* Ti2Fe5SiB2 (space group P4/mbm): HSE06 sizes of the largest moments within atomic spheres (Fe) 2.10 μB
* CaCrP2O7 (space group P-1): HSE06 sizes of the largest moments within atomic spheres (Cr) 3.13 μB
* Ag3UCl8 (space group C222): HSE06 sizes of the largest moments within atomic spheres (U) 1.06 μB
* MgV4Sb2(PO4)6 (space group C2): HSE06 sizes of the largest moments within atomic spheres (V) 2.23 μB
* Na2CrCl2F2 (space group P-1): HSE06 sizes of the largest moments within atomic spheres (Cr) 3.05 μB
* RbKNaF4 (space group Cmc21): HSE06 sizes of the largest moments within atomic spheres (F) 0.48 μB
* Na8Fe2O7 (space group P21/c): HSE06 sizes of the largest moments within atomic spheres (Fe) 3.75 μB, sizes of the largest moments within atomic spheres (O) 0.20 μB
* BaMn2Si2O7 (space group C2/c): HSE06 sizes of the largest moments within atomic spheres (Mn) 4.16 μB
* NiTcO5 (space group C2/c): HSE06 sizes of the largest moments within atomic spheres (Ni) 1.74 μB, sizes of the largest moments within atomic spheres (O) 0.83 μB
* Nd2CuO4 (space group Cmce): HSE06 (remark: 4f moments left out) sizes of the largest moments within atomic spheres (Cu) 0.69 μB [observed: Nd2CuO4 (tetragonal): ordered moment = 0.46 μB (for Cu, average per Cu, well below Neel temperature, neutron diffraction)]
* Mn2Si4O11 (space group P-1): HSE06 sizes of the largest moments within atomic spheres (Mn) 3.21 μB
* NaVMo2O8 (space group C2/m): HSE06 sizes of the largest moments within atomic spheres (V) 1.52 μB
* Rb2LiPdF6 (space group I4/mmm): HSE06 sizes of the largest moments within atomic spheres (Pd) 0.62 μB, sizes of the largest moments within atomic spheres (F) 0.11 μB
* NaV2O4 (space group Pmmn): HSE06 sizes of the largest moments within atomic spheres (V) 1.43 μB
* Rb3ThU2O9 (space group P3m1): HSE06 sizes of the largest moments within atomic spheres (U) 0.88 μB
* LiMgVF6 (space group P42nm): HSE06 sizes of the largest moments within atomic spheres (V) 1.55 μB